Calculated properties

[HSE06] vacancy-ordered double perovskite Rb2SeBr6, at 8 gigapascals: mean electron mass = 0.23 m_e
[r2SCAN+rVV10] TlErTe2 (R-3m, #166), temperature: 300 K: cubic forces at classical thermal displacements percent of harmonic = 22, four phonon percent of heat carrying phonons scattering = 18, tunnelling percent of conductivity = 6